DFT results

r2SCAN+U predicts that monoclinic Ca2FeNb2O8 [C2/c] has a mean local plus induced spin moment per Fe atom of 4 Bohr magnetons.
r2SCAN+U predicts that rhombohedral InVF6 [R-3] has a mean local plus induced spin moment per V atom of 2 Bohr magnetons.
r2SCAN+U gives monoclinic MgVP2O7 [C2] a mean local plus induced spin moment per V atom of 3 Bohr magnetons.
r2SCAN+rVV10 gives triclinic RhS2O6F2 [P-1] a mean local plus induced spin moment per Rh atom of 1 Bohr magnetons.
r2SCAN+U predicts that orthorhombic EuPd [Cmcm] has a mean local plus induced spin moment per Eu atom of 7.08 Bohr magnetons.
r²SCAN predicts that tetragonal Ba3Tc2O7 [I4/mmm] has a mean local plus induced spin moment per Tc atom of 2.61 Bohr magnetons.
r²SCAN gives trigonal Ti6Bi2N [P-3m1] a mean local plus induced spin moment per Ti atom of 0.25 Bohr magnetons.
r2SCAN+rVV10 predicts that C12H8MnN4S2 [C2/c] has a mean local plus induced spin moment per Mn atom of 5 Bohr magnetons.
r²SCAN gives monoclinic Ca2CoSbO6 [P21/m] a mean local plus induced spin moment per Co atom of 3.77 Bohr magnetons.